DFT results

crystal  space group  system  functional  remark  result
La2Au3Zn4Ge  P-4m2  -  r2SCAN  -  electrons per atom (filled shells, Zn 3d) 10; band centre from the Fermi level (filled shells, Zn 3d) -7.50 eV; electrons per atom (filled shells, Ge 4s) 1.6; band centre from the Fermi level (filled shells, Ge 4s) -8.57 eV; electrons per atom (filled shells, Ge 4p) 3.5; band centre from the Fermi level (filled shells, Ge 4p) -3.07 eV
La2RhS  Cmcm  -  r2SCAN+rVV10  metallic, and in good metals electrons carry most of the heat  bulk over shear modulus 2.62; longitudinal sound speed 4.24 km/s; transverse sound speed 2.13 km/s; mean sound speed 2.39 km/s; Debye temperature 245 K; minimum lattice thermal conductivity 0.56 W/(m K)
chalcopyrite CuInSe2  I-42d  interstitial In  r2SCAN with HSE06 band edges  further charges may be stable  transition level above valence band (+1/0) 0.75 eV; transition level below conduction band (+1/0) 0.01 eV
Cu2GaAsSe4  I-42m  -  r2SCAN  -  volume 23.1 Å³/atom